First-principles data

1. CsLiO (P63/mmc): SCAN unit-cell volume (6 atoms) 105.3 Å³
2. NiAs-type PtSn (P63/mmc): r2SCAN unit cell volume 81.19 Å³, number of atoms in the cell 4
3. BeAl2Se4 (I-4): PBEsol cell volume (14 atoms) 305.9 Å³, volume per atom 21.85 Å³
4. Cd2AsI (P3m1): r2SCAN+rVV10 unit cell volume 132.1 Å³, number of formula units Z 1, volume per atom 33.02 Å³
5. LiBaLaTeO6 (F-43m): r2SCAN volume of the conventional unit cell (40 atoms) 512.0 Å³, volume per atom 12.80 Å³
6. TlAsO3 (R-3): r2SCAN+rVV10 volume of the conventional unit cell (hexagonal axes) 466.8 Å³, number of formula units Z 6
7. CdSe (R3m): r2SCAN volume of the unit cell (hexagonal axes) 866.0 Å³, number of atoms in the cell 30
8. L12 LuPt3 (Pm-3m): LDA cell volume 63.64 Å³, number of formula units Z 1
9. FeAl2B2 (P4/mbm): r2SCAN unit cell volume 95.00 Å³, number of atoms in the cell 10
10. AgHgS (Ima2): MACE-MPA-0+D3(BJ) (machine-learned potential) unit cell volume 615.8 Å³, number of atoms in the cell 24, volume per atom 25.66 Å³
11. Ba3P2O2S6 (P-3m1): MACE-MPA-0+D3(BJ) (machine-learned potential) volume of the conventional unit cell 316.6 Å³, number of formula units Z 1, volume per atom 24.36 Å³
12. AlGa2PBi2 (I-4m2): SevenNet-l3i5 (machine-learned potential) cell volume 341.4 Å³, number of atoms in the cell 12
13. YCu (Pm-3m): PBE volume of the unit cell (Z = 1) 42.24 Å³, volume per atom 21.12 Å³
14. ScHfZr2 (Pnma): r2SCAN volume of the conventional unit cell (Z = 4) 372.7 Å³
15. Cu2CaGeTe4 (I-42m): LDA unit cell volume 465.5 Å³, number of formula units Z 2, volume per atom 29.09 Å³
16. CoRh (Pnma): HSE06 unit cell volume (Z = 4) 106.2 Å³, volume per atom 13.28 Å³